DFT results

[DFT-r2SCAN] intermetallic BaAg₅In₂ in Immm: average net Bader charge per Ba atom = 1.29 e, average net Bader charge per Ag atom = -0.32 e, average net Bader charge per In atom = 0.15 e